First-principles data

HSE06 run on Bi2Mo3O12 (space group P21/c) finished: net moment per formula unit = 0.00 μB
r2SCAN run on GaHSe (space group P4_2/mmc, no. 131) finished: total magnetic moment per formula unit = 0.00 μB
r2SCAN+rVV10 run on CuGe2As3 (space group Cc, no. 9) finished: total spin moment per formula unit = 0.00 μB
PBE run on MnS (space group Fm-3m) (remark: not the ground state) finished: magnetic moment = 4.15 μB per formula unit
r2SCAN+rVV10 run on La8GeAs5 (space group I-4) finished: magnetic moment = 0.00 μB per formula unit
PBEsol run on Ni5Pt3Pd6Al2 (space group C2, no. 5) (remark: doubtful; another spin order may be lower) finished: net moment per formula unit = 3.62 μB
r2SCAN run on CoNi2Sn4 (space group R-3m, no. 166) finished: magnetic moment = 0.00 μB/formula unit
r2SCAN run on EuAuZn2Ge (space group Fmm2, no. 42) (remark: another spin order may be lower) finished: net moment per formula unit = 6.91 μB
r2SCAN run on Y2Ti3O9 (space group Pnma) finished: net moment = 0.00 μB/formula unit
r2SCAN+rVV10 run on hexagonal silver oxide (space group P-3m1, no. 164) (remark: the magnetic order is undecided) finished: net moment per formula unit = 0.35 μB
r2SCAN run on KCd (space group P6_3/mmc, no. 194) finished: net moment per formula unit = 0.00 μB
r2SCAN run on Cs2Cu3InF12 (space group C2/m) finished: net moment per formula unit = 0.00 μB
r2SCAN run on Co4IrPt4 (space group Cmcm, no. 63) finished: net magnetic moment = 10.60 μB/formula unit
r2SCAN+rVV10 run on TaNiCo4 (space group F-43m, no. 216) (remark: another spin order may be lower) finished: total spin moment = 6.20 μB/formula unit
r2SCAN run on Sr2GeSiAs4 (space group C2/c, no. 15) finished: magnetic moment = 0.00 μB per formula unit
PBE run on LiMgRuGa (space group F-43m, no. 216) finished: magnetic moment per formula unit = 0.00 μB
r2SCAN+rVV10 run on RaSnS2 (space group P-1) finished: total magnetic moment = 0.00 μB/formula unit
PBE+U run on MgNi3Zn3O8 (space group R-3m, no. 166) (remark: another spin order may be lower) finished: total spin moment = 4.00 μB/formula unit
r2SCAN+rVV10 run on PbMn2O3(CO3) (space group R-3, no. 148) finished: magnetic moment per formula unit = 0.00 μB
LDA run on Cu2Sb-type manganese aluminum germanide (space group P4/nmm, no. 129) finished: net magnetic moment = 2.23 μB/formula unit
r2SCAN+rVV10 run on RbCuMnN2 (space group P-4m2, no. 115) (remark: another spin order may be lower) finished: magnetic moment = 3.0 μB per formula unit
vdW-DF2 run on nickel stannate (NiSnO3) (space group R-3, no. 148) (remark: other calculations of this phase find no net moment) finished: magnetic moment per formula unit = 2.0 μB
r2SCAN run on Li2V3AlC28S8 (space group R-3, no. 148) (remark: the magnetic order is undecided) finished: net moment = 3.8 μB per formula unit
r2SCAN run on MnCu14Si (space group Amm2, no. 38) finished: magnetic moment per formula unit = 0.00 μB